First-principles data

Within r²SCAN+rVV10 with HSE06 band edges, P6/mmm HfB2(0001) on F-43m InP(111)B (remark: this method failed a lab check: a barrier's change between two metals on one substrate) is found to have an n-type Schottky barrier of 0.265 eV and a p-type Schottky barrier of 1.12 eV.
Within r²SCAN+rVV10 with HSE06 band edges, the Pm-3m NdCd(110)/Ibam Ba2ZnAs2(010) interface (remark: this method failed a lab check: a barrier's change between two metals on one substrate; 4f levels left out) is found to have an n-type Schottky barrier of 0.156 eV and a p-type Schottky barrier of 0.960 eV.
the Fm-3m VH2(111)/P3121 AlPO4(0001) interface was studied in r²SCAN+rVV10 with HSE06 band edges (remark: this method failed a lab check: a barrier's change between two metals on one substrate), where its n-type Schottky barrier equals 2.71 eV and its p-type Schottky barrier equals 5.13 eV.
Within r²SCAN+rVV10 with HSE06 band edges, the Im-3m W(111)/P-3m1 La2O3(0001) interface (remark: this method failed a lab check: a barrier's change between two metals on one substrate) is found to have an n-type Schottky barrier of 1.73 eV and a p-type Schottky barrier of 3.54 eV.
Within r²SCAN+rVV10 with HSE06 band edges, 1L-Sb2Te3 in contact with Nb2CS2 (remark: this method failed a lab check: a barrier's change between two contacts, against spectra) is found to have an n-type Schottky barrier of 0.543 eV and a p-type Schottky barrier of 0.191 eV.
Within r²SCAN with HSE06 band edges, TaB on AlGaN2(0001) (remark: this method failed its lab check) is found to have an n-type Schottky barrier of 2.00 eV and a p-type Schottky barrier of 2.18 eV.
GaP(100) with a TiGe2 overlayer was studied in r²SCAN with HSE06 band edges (remark: this method failed a lab check: a barrier's change between two contacts on one III–V crystal; this method failed a lab check: a barrier's change between two nitrides or other such compounds on Si or Ge), where its n-type Schottky barrier equals 1.14 eV and its p-type Schottky barrier equals 1.10 eV.
Within r²SCAN with hybrid band edges, a-Ti0.9Er0.1O1.95 on top of Si (remark: a learned potential made the glass; this method failed its lab check; 4f levels left out) is found to have an Ec(Ti0.9Er0.1O1.95) - Ec(Si) of 0.252 eV and an Ev(Si) - Ev(Ti0.9Er0.1O1.95) of 3.50 eV.
Within r²SCAN with HSE06 band edges, BAs(001) with a V3Sb overlayer (remark: this method failed its lab check) is found to have an n-type Schottky barrier of 1.11 eV and a p-type Schottky barrier of 0.65 eV.
Within r²SCAN+rVV10 with HSE06 band edges, the P4132 Mo3Al2C(100)/Fm-3m MgO(100) interface (remark: this method failed a lab check: a barrier's change between two metals on one substrate) is found to have an n-type Schottky barrier of 2.50 eV and a p-type Schottky barrier of 4.19 eV.
an Au(001) coating on LiAlO2(100) was studied in r²SCAN+rVV10 with HSE06 band edges, where its n-type Schottky barrier equals 3.19 eV.
Within r²SCAN with HSE06 band edges, Ge(111) with a Pt2Ge overlayer is found to have an n-type Schottky barrier of 0.731 eV and a p-type Schottky barrier of -0.0780 eV.